Al₁₀IrCu (space group #47), (1+1) SL | DFT-r2SCAN | E_f -0.21 eV/atom
ZnMgSe₂ (space group #160) | PBEsol+D3 (remark: doubtful: it includes the strain energy of another functional's geometry) | E_f -0.91 eV/atom
Sn₄Cu (space group #125) | optB86b-vdW (remark: doubtful: it includes the strain energy of another functional's geometry) | E_f -0.02 eV/atom
SnInCu (space group #99) | optB88-vdW | E_f 0.12 eV/atom
InAsO4 (space group I41/a) | SevenNet-l3i5 (machine-learned potential) | E_f -1.34 eV/atom [experimental value: InAsO4 (phase not stated): formation enthalpy -233.8 kcal/mol, or -1.69 eV/atom (298 K)]
Au₄YMg (space group #216) | PET-OMat-S (machine-learned potential) | E_f -0.52 eV/atom
AlZr₃C₂ MAX phase | DFT-r2SCAN | E_f -0.85 eV/atom
Mg6ZnGa2 (space group P-62m) | DFT-r2SCAN | E_f -0.12 eV/atom
Ir₂Ti (space group #12) | MACE-MPA-0 (machine-learned potential) | E_f -0.72 eV/atom
MoNb₂Zr₃N₆ (space group #156) | vdW-DF2 | E_f -1.16 eV/atom
Ru3Ge2 (space group P-3m1) | DFT-r2SCAN | E_f 0.05 eV/atom
IrBaN (space group #131) | DFT-r2SCAN | E_f -0.66 eV/atom
orthorhombic WTe₂ | rev-vdW-DF2 | E_f 0.00 eV/atom [experimental value: formation enthalpy -38 kJ/mol (single crystal, 298.15 K, fluorine combustion calorimetry)]
Bi₂SbTe₂S (space group #164) | r²SCAN+rVV10 | E_f -0.28 eV/atom
Cs2Cd2PBi (space group P4mm) | TM | E_f -0.32 eV/atom
BiGaCo₂Nb₂ (space group #122) | PET-OMat-S (machine-learned potential) | E_f -0.17 eV/atom